Simulation summary

tetragonal Re3Si5Y2 (No. 128) by r2SCAN meta-GGA → mean Bader basin volume (Y) 14.5 Å³, mean Bader basin volume (Re) 19.8 Å³, mean Bader basin volume (Si) 15.4 Å³
monoclinic AsBi6Sb2Sn3 (No. 12) by MACE-MPA-0 (machine-learned potential) → formation energy 0.06 eV/atom
monoclinic Ba4GeO4Se4Si (No. 6) by DFT (PBEsol) (remark: doubtful) → hole mass (harmonic mean over directions) 0.775 m_e
MgAu5Ga (P4/mmm) by r2SCAN meta-GGA → colour CIELAB (L*) 91, colour CIELAB (a*) -2, colour CIELAB (b*) 11, colour CIELAB (C*) 11
orthorhombic BaHgSe2 (No. 26) by r2SCAN+rVV10 and r2SCAN (remark: signs depend on the cell's orientation) → piezoelectric stress coefficient (e15) 0.34 C/m², piezoelectric stress coefficient (e24) 0.05 C/m², piezoelectric stress coefficient (e31) 0.30 C/m², piezoelectric stress coefficient (e32) -0.01 C/m², piezoelectric stress coefficient (e33) 0.20 C/m²
half-Heusler IrSbZr by DFT-LDA → electron effective mass 0.39 m_e
orthorhombic MnN4Sr4 (No. 62) by r2SCAN meta-GGA → bulk modulus 56 GPa
orthorhombic AsCu3S4 by r2SCAN meta-GGA → bulk modulus 82 GPa
triclinic C24H28B2N16O2Sr (No. 2) by r2SCAN+rVV10 → bulk modulus 13 GPa
monoclinic F5ScZn (No. 15), electrons as charge carriers by HSE06 + SOC → Seebeck coefficient at 600 K (doping 1e+18 per cm³) -537 μV/K, Seebeck coefficient at 600 K (doping 1e+19 per cm³) -341 μV/K, Seebeck coefficient at 600 K (doping 1e+20 per cm³) -162 μV/K, Seebeck coefficient at 600 K (doping 1e+21 per cm³) -25 μV/K
CsKPuBr6 (Cc) by r2SCAN+U → volume 37.6 Å³/atom
triclinic Cs2GeLi2S4 (No. 2) by HSE06 hybrid DFT → theoretical least direct gap 3.69 eV, theoretical band gap with spin-orbit coupling 3.66 eV